{"compound": "cubic mercuric fluoride", "system": "holes", "method": "HSE06+SOC", "Seebeck coefficient S at room temperature and doping concentration 1e+18 cm⁻³ [μV K⁻¹]": 613, "Seebeck coefficient S at room temperature and doping concentration 1e+19 cm⁻³ [μV K⁻¹]": 416, "Seebeck coefficient S at room temperature and doping concentration 1e+20 cm⁻³ [μV K⁻¹]": 229, "Seebeck coefficient S at room temperature and doping concentration 1e+21 cm⁻³ [μV K⁻¹]": 124}
{"compound": "SrAg2ScF8", "space_group": "P-1", "method": "r²SCAN", "TCW [K]": 224}